First-principles data

With r2SCAN+rVV10, we obtain for TlGeBrF2 [P21/m] a ΔEf of -1.7 eV/atom.
Calculations on C4H12CuN10O8 [P21/c] with r2SCAN+rVV10 yield a ΔEf of -0.3 eV/atom.